DFT results

- Al$_{2}$MnCr [P4mm]: r²SCAN net magnetization 0.18 μB per atom
- AuNiB [P4/nmm]: r²SCAN net magnetization 0.00 μB per atom
- SnMn [P6/mmm]: r²SCAN net magnetization 0.00 μB per atom
- Ca$_{2}$P$_{2}$O$_{7}$·H$_{2}$O [P2$_{1}$/c]: r²SCAN net magnetization 0.00 μB per atom
- Ti$_{3}$GaO$_{6}$ [I$\bar{4}$2d]: r²SCAN+U net magnetization 0.00 μB per atom
- Ti$_{3}$O [P6$_{2}$22]: r²SCAN net magnetization 0.00 μB per atom
- MnAgNaTe$_{2}$ [Cm], at 0.5 GPa: PBEsol net magnetization 0.00 μB per atom
- Sc2Ni4AlGe3 [P-4m2]: r²SCAN net magnetization 0.00 μB per atom
- Ti$_{3}$Se [Pm$\bar{3}$n]: r²SCAN (remark: the magnetic order is undecided) net magnetization 0.00 μB per atom
- Cr$_{2}$S$_{3}$O$_{12}$ [R$\bar{3}$]: r²SCAN+rVV10 (remark: in its own antiferromagnetic order) net magnetization 0.00 μB per atom
- Ti$_{13}$K$_{12}$Te$_{26}$ [R$\bar{3}$]: PBEsol (remark: the magnetic order is undecided) net magnetization 0.23 μB per atom
- scheelite-type VYO$_{4}$ [I4$_{1}$/a]: r²SCAN+U net magnetization 0.00 μB per atom
- Sc5SbSe4 [Immm]: r²SCAN net magnetization 0.00 μB per atom
- FeLi$_{4}$Po$_{3}$O$_{12}$ [P2]: r²SCAN net magnetization 0.00 μB per atom
- La$_{2}$O$_{6}$S [C2/c]: HSE06 net magnetization 0.00 μB per atom
- YbVO4 [I41/amd]: PBE+U net magnetization 0.17 μB per atom
- Co$_{3}$Zr$_{2}$Hf [P$\bar{3}$m1], (10$\bar{1}$0) face, 7.7 Å thick film: HSE06 (remark: doubtful) net magnetization 0.40 μB per atom
- CuAu-I-type PtMn: r²SCAN+rVV10 (remark: in its own antiferromagnetic order) net magnetization 0.00 μB per atom
- KCrSe$_{2}$O$_{8}$ [C2/m]: r²SCAN net magnetization 0.00 μB per atom
- IrInS$_{3}$ [R$\bar{3}$]: r²SCAN+rVV10 net magnetization 0.00 μB per atom
- Rb$_{6}$AsF$_{12}$ [R$\bar{3}$]: r²SCAN net magnetization 0.05 μB per atom
- AlCdGe$_{3}$Si$_{3}$AsSe [R3m]: r²SCAN net magnetization 0.00 μB per atom
- KPuF6 [P-31c]: r²SCAN net magnetization 0.38 μB per atom
- VPbCsSe$_{4}$ [P2$_{1}$2$_{1}$2$_{1}$]: r²SCAN+rVV10 net magnetization 0.00 μB per atom
- RbMnScS3 [Cmcm]: r²SCAN net magnetization 0.00 μB per atom
- GdSbTe [P4/nmm]: r²SCAN+rVV10 net magnetization 0.00 μB per atom
- RhTi$_{3}$ [Pm$\bar{3}$n]: r²SCAN net magnetization 0.11 μB per atom
- B2O2S [P21]: r²SCAN+rVV10 net magnetization 0.00 μB per atom
- RuZnCl$_{6}$ [C2/m]: r²SCAN+rVV10 net magnetization 0.00 μB per atom
- rutile CrO2 [P42/mnm]: r²SCAN+U net magnetization 0.67 μB per atom; vs lab value: saturation moment per atom 0.69 μB (low-temperature saturation value)
- Y5Al [P4/mmm]: r²SCAN net magnetization 0.00 μB per atom
- Fe4O5 [Cmcm]: BLYP (remark: in its own antiferromagnetic order) net magnetization 0.00 μB per atom